Calculated properties

[r2SCAN] U₂MnN₃ (space group Immm), (001) slab, top layer N, then U: change in distance of the outermost N atoms from the slab midplane on relaxation = -0.01 Å
[r2SCAN] Al₃Ru₄B₂ (space group P4/mmm), (110) slab, top layer B, then RuAl₂: change in distance of the outermost B atoms from the slab midplane on relaxation = -0.21 Å
[r2SCAN] RbH₂PO₂ (space group Pnma), (210) slab, top layer H, then O: change in distance of the outermost H atoms from the slab midplane on relaxation = 0.06 Å
[r2SCAN] Pd₄Sb (space group I4/m), (110) slab, top layer half a layer of Sb, then Pd: change in distance of the outermost Sb atoms from the slab midplane on relaxation = -0.28 Å
[r2SCAN] Ir₅FeMg₂B₂ (space group P4/mbm), (110) slab, top layer half a layer of Fe, then MgIr₂: change in distance of the outermost Fe atoms from the slab midplane on relaxation = -0.10 Å
[r2SCAN] Ga₄Ni₄Ca₃ (space group I-43m), (110) slab, top layer half a layer of Ca, then Ga: change in distance of the outermost Ca atoms from the slab midplane on relaxation = -0.11 Å
[r2SCAN] Fe3B4 (space group Immm), (112) surface, ending in B over FeB: change in distance of the outermost B atoms from the slab midplane on relaxation = -0.02 Å
[r2SCAN] Al₂Pt₂Sr (space group I4/mmm), (103) slab, top layer Al, then Pt: change in distance of the outermost Al atoms from the slab midplane on relaxation = -0.17 Å